{"formula": "melt-quenched amorphous Sb17Se83", "xc": "r2SCAN+rVV10", "remark": "this method failed its lab check; its conductivities tend to be low", "thermal diffusivity (300 K) [mm²/s]": 0.105}
{"formula": "magnesium chromium boride MgCrB4", "sg": "Pbam, no. 55", "xc": "r2SCAN, harmonic", "maximum phonon wavenumber at the r2SCAN level [1/cm]": 1014, "r2SCAN minimum phonon frequency ω_min over cell-doubling modes (< 0 if imaginary) [1/cm]": 86, "r2SCAN ratio of the top to the bottom of the first phonon gap (1 if gapless)": 1.03, "C_V per unit volume at 298 K (r²SCAN, harmonic) [MJ/(m³·K)]": 2.833}
{"formula": "Cu3GeS4", "sg": "I-42m, no. 121", "xc": "r2SCAN+rVV10", "modulus of rigidity [GPa]": 34, "Young's modulus [GPa]": 91}
{"formula": "barium cadmium antimonide BaCdSb2", "sg": "I4/mmm, no. 139", "xc": "r2SCAN + spin-orbit coupling", "remark": "The undoped crystal's own electrons and holes change the coefficient by 10 μV/K or more up to 10²⁰ per cm³ at 300 K, up to 10²¹ at 600 K and up to 10²¹ at 900 K, and the second set's often at heavier doping and lower temperature too. Those values, of which some even have their sign reversed, hang on the overlap, and on giving electrons and holes the same relaxation time. r2SCAN can close a real gap", "thermopower S (undoped, a direction, 300 K) [μV K⁻¹]": -1}
{"formula": "holmium cobalt telluride Ho6CoTe2", "sg": "P-62m, no. 189", "case": "neutral missing tellurium atom (v(Te)), Te-rich growth conditions", "xc": "r2SCAN+rVV10", "defect formation energy (no ionic relaxation) [eV]": 4.69}
{"formula": "Ag8Sb5As3S16", "sg": "P1, no. 1", "xc": "r²SCAN", "B/G": 2.18, "longitudinal speed of sound [km/s]": 3.58, "transverse speed of sound [km/s]": 1.91, "v_m [km/s]": 2.13, "Debye temperature (Θ_D) [K]": 227, "κ_min [W/(m K)]": 0.52}
{"formula": "lanthanum telluride La5Te6", "sg": "C2/m, no. 12", "xc": "r2SCAN+rVV10", "plasma frequency ω_p [eV]": 3.27, "v_F,rms [×10⁵ m/s]": 5.31, "ρ_0λ product [×10⁻¹⁶ Ω m²]": 25.2, "minimum plasma energy ħω_p [eV]": 2.99, "plasma frequency along the direction where it is highest [eV]": 3.59, "ρλ along the most favorable axis [×10⁻¹⁶ Ω m²]": 21.1}
{"formula": "1T-silicon ditelluride", "sg": "P-3m1, no. 164", "xc": "r2SCAN+D3(BJ)", "unit-cell edge length a [Å]": 3.778, "c-axis length [Å]": 6.750, "density [g cm⁻³]": 5.638, "⟨d_NN⟩ [Å]": 2.709, "mean bond length at the Te site for 3-fold coordination [Å]": 2.709, "experiment": "SiTe2 (phase not stated): density 4.39 g/cm³"}
{"formula": "Y5PtAg4", "sg": "P4/mmm", "xc": "r²SCAN", "interband imaginary permittivity ε″ at 3 eV": 5.1, "interband imaginary permittivity ε″ at 5 eV": 7.3}
{"formula": "yttrium oxide fluoride", "sg": "Pnma, no. 62", "case": "antisite fluorine on the oxygen sublattice (F(O))", "xc": "r2SCAN with HSE06 band edges", "remark": "further charges may be stable", "E(1+/0) - E_VBM [eV]": 5.45, "E_CBM - E(1+/0) [eV]": 1.21, "E(0/1-) - E_VBM [eV]": 5.61, "E_CBM - E(0/1-) [eV]": 1.05}
{"formula": "intermetallic Y2AgZn3Ga4", "sg": "P-4m2, no. 115", "xc": "r²SCAN", "yttrium 4d density of states at the Fermi energy per eV per yttrium atom": 0.66, "silver 4d density of states at the Fermi energy per eV per silver atom": 0.074, "zinc 3d density of states at the Fermi energy per eV per zinc atom": 0.016, "gallium 4s density of states at the Fermi energy per eV per gallium atom": 0.037, "gallium 4p density of states at the Fermi energy per eV per gallium atom": 0.33}
{"formula": "GeSi5N8", "sg": "F-43m, no. 216", "case": "under uniaxial strain of +0.8% in the [111] direction", "xc": "PBEsol", "lowest zone-center optical phonon frequency (negative if imaginary) [1/cm]": 280.4, "lattice thermal conductivity at 300 K, averaged over x, y and z [W/(m K)]": 76.11, "lattice thermal conductivity perpendicular to the c axis at 300 K [W/(m K)]": 75.75, "phonon thermal conductivity along the c-axis at 300 K [W/(m K)]": 76.82, "mean phonon thermal conductivity κ_ph at 300 K, excluding phonon-isotope scattering [W/(m K)]": 80.98}